{"formula": "W₂Ti", "sg": "C2/m, #12", "xc": "EAM (force field)", "unit cell volume (Z = 4) [Å³]": 198.2, "volume per atom [Å³]": 16.52}
{"formula": "Au₅Ti", "sg": "Cmmm, #65", "xc": "r2SCAN+rVV10", "conventional cell volume [Å³]": 204.3, "number of formula units Z": 2}
{"formula": "ZrMo₂O₈ (zirconium molybdate)", "sg": "P3̄m1, #164", "xc": "HSE06+D3", "volume of the unit cell [Å³]": 180.5, "number of formula units Z": 1}
{"formula": "Cd4Zn3S6Se", "sg": "R3m", "xc": "GGA-PBEsol", "unit cell volume (hexagonal axes) [Å³]": 956.5, "number of formula units Z": 3, "volume per atom [Å³]": 22.77}
{"formula": "hcp Hf", "sg": "P63/mmc", "xc": "r²SCAN", "remark": "doubtful", "volume of the conventional unit cell (2 atoms) [Å³]": 44.46}
{"formula": "Sc₂MgB₆", "sg": "P6/mmm, #191", "xc": "HSE03", "unit cell volume [Å³]": 88.48, "number of atoms in the cell": 9}
{"formula": "TaAg3", "sg": "Fm-3m", "xc": "r²SCAN", "cell volume [Å³]": 272.9, "number of formula units Z": 4}
{"formula": "VNbZrN₃", "sg": "P3̄m1, #164", "xc": "SevenNet-l3i5 (machine-learned potential)", "unit cell volume [Å³]": 126.2, "number of formula units Z": 2, "volume per atom [Å³]": 10.51}
{"formula": "AlGa₂In₂P₅", "sg": "I4̄m2, #119", "xc": "optB88-vdW", "cell volume V [Å³]": 468.6, "number of formula units Z": 2}
{"formula": "GaTe (gallium telluride)", "sg": "I4/mcm, #140", "xc": "GGA-PBE", "unit-cell volume [Å³]": 459.5, "number of formula units Z": 8}
{"formula": "ordered ZnS₀.₅Te₀.₅", "sg": "R3m, #160", "xc": "DFT-LDA", "volume of the unit cell (hexagonal axes) [Å³]": 557.2, "number of atoms in the cell": 24}
{"formula": "Ga₄ZnPbLi₆F₂₄", "sg": "P312, #149", "xc": "r2SCAN+rVV10", "cell volume (Z = 1) [Å³]": 367.2, "volume per atom [Å³]": 10.20}